compound & space group & theory & result \\
\hline
orthorhombic Ca$_{2}$Pd$_{2}$Sn & Fdd2 & DFT (r2SCAN) & second-order elastic constant C$_{44}$ 19.2 GPa; second-order elastic constant C$_{55}$ 32.3 GPa; second-order elastic constant C$_{66}$ 30.1 GPa \\
tetragonal CaRhAlSi$_{2}$ & I$\bar{4}$m2 & DFT (r2SCAN) & second-order elastic constant C$_{11}$ 181 GPa; second-order elastic constant C$_{12}$ 64.5 GPa; second-order elastic constant C$_{13}$ 78.5 GPa; second-order elastic constant C$_{33}$ 231 GPa; second-order elastic constant C$_{44}$ 77.8 GPa; second-order elastic constant C$_{66}$ 54.0 GPa \\
monoclinic La$_{3}$Si$_{2}$O$_{8}$Cl & C2/c & DFT (r2SCAN) & second-order elastic constant C$_{46}$ -0.2 GPa \\
monoclinic Cs$_{2}$CeSc$_{2}$Se$_{6}$ & C2/m & r2SCAN+rVV10 & second-order elastic constant C$_{11}$ 66.4 GPa; second-order elastic constant C$_{12}$ 22.7 GPa; second-order elastic constant C$_{13}$ 16.7 GPa; second-order elastic constant C$_{22}$ 67.9 GPa; second-order elastic constant C$_{23}$ 17.8 GPa; second-order elastic constant C$_{33}$ 58.9 GPa \\
Y2Pt6B & R-3m & DFT (r2SCAN) & second-order elastic constant C$_{11}$ 297 GPa; second-order elastic constant C$_{12}$ 147 GPa; second-order elastic constant C$_{13}$ 146 GPa; second-order elastic constant C$_{33}$ 247 GPa; second-order elastic constant C$_{44}$ 25.4 GPa; second-order elastic constant C$_{14}$ -12.3 GPa \\
Pu(SO4)(TeO3) & P21/c & r2SCAN+rVV10 & second-order elastic constant C$_{46}$ -8.3 GPa \\
orthorhombic BaGa$_{2}$Te$_{2}$S$_{2}$ & Cccm & r2SCAN+rVV10 & second-order elastic constant C$_{11}$ 84.0 GPa; second-order elastic constant C$_{12}$ 17.1 GPa; second-order elastic constant C$_{13}$ 17.8 GPa; second-order elastic constant C$_{22}$ 50.1 GPa; second-order elastic constant C$_{23}$ 15.1 GPa; second-order elastic constant C$_{33}$ 47.1 GPa \\
orthorhombic BaInSi & Imma & DFT (r2SCAN) & second-order elastic constant C$_{11}$ 66.2 GPa; second-order elastic constant C$_{12}$ 31.5 GPa; second-order elastic constant C$_{13}$ 20.9 GPa; second-order elastic constant C$_{22}$ 82.5 GPa; second-order elastic constant C$_{23}$ 21.5 GPa; second-order elastic constant C$_{33}$ 94.1 GPa \\
monoclinic Sc$_{3}$Cu$_{2}$Si$_{4}$ & C2/m & DFT (r2SCAN) & second-order elastic constant C$_{11}$ 178 GPa; second-order elastic constant C$_{12}$ 96.6 GPa; second-order elastic constant C$_{13}$ 57.6 GPa; second-order elastic constant C$_{22}$ 237 GPa; second-order elastic constant C$_{23}$ 58.6 GPa; second-order elastic constant C$_{33}$ 234 GPa \\
NaPbB5O9 & P21/c & DFT (r2SCAN) & second-order elastic constant C$_{44}$ 18.5 GPa; second-order elastic constant C$_{55}$ 30.8 GPa; second-order elastic constant C$_{66}$ 33.5 GPa; second-order elastic constant C$_{15}$ 15.7 GPa; second-order elastic constant C$_{25}$ 0.0 GPa; second-order elastic constant C$_{35}$ -10.4 GPa \\
Sc4RhPt3 & P4/mmm & DFT (r2SCAN) & second-order elastic constant C$_{11}$ 216 GPa; second-order elastic constant C$_{12}$ 102 GPa; second-order elastic constant C$_{13}$ 133 GPa; second-order elastic constant C$_{33}$ 186 GPa; second-order elastic constant C$_{44}$ 56.2 GPa; second-order elastic constant C$_{66}$ 22.5 GPa \\
monoclinic C$_{10}$H$_{6}$CdN$_{10}$O$_{6}$ & C2/c & r2SCAN+rVV10 & second-order elastic constant C$_{44}$ 7.5 GPa; second-order elastic constant C$_{55}$ 9.9 GPa; second-order elastic constant C$_{66}$ 13.3 GPa; second-order elastic constant C$_{15}$ 3.6 GPa; second-order elastic constant C$_{25}$ 0.5 GPa; second-order elastic constant C$_{35}$ 3.5 GPa \\
orthorhombic LiMg$_{3}$(PO$_{4}$)(P$_{2}$O$_{7}$) & Pnma & DFT (r2SCAN) & second-order elastic constant C$_{44}$ 52.2 GPa; second-order elastic constant C$_{55}$ 55.8 GPa; second-order elastic constant C$_{66}$ 66.0 GPa \\
Co2Ni2Rh & C2/m & DFT (r2SCAN) & second-order elastic constant C$_{46}$ 3.2 GPa \\
orthorhombic barium nitridoborate & P2$_{1}$2$_{1}$2$_{1}$ & DFT (r2SCAN) & second-order elastic constant C$_{11}$ 81.6 GPa; second-order elastic constant C$_{12}$ 43.8 GPa; second-order elastic constant C$_{13}$ 46.8 GPa; second-order elastic constant C$_{22}$ 95.9 GPa; second-order elastic constant C$_{23}$ 43.4 GPa; second-order elastic constant C$_{33}$ 90.4 GPa \\
monoclinic Y$_{3}$Rh$_{2}$Ge$_{4}$ & C2/m & DFT (r2SCAN) & second-order elastic constant C$_{11}$ 157 GPa; second-order elastic constant C$_{12}$ 90.6 GPa; second-order elastic constant C$_{13}$ 53.8 GPa; second-order elastic constant C$_{22}$ 186 GPa; second-order elastic constant C$_{23}$ 58.4 GPa; second-order elastic constant C$_{33}$ 216 GPa \\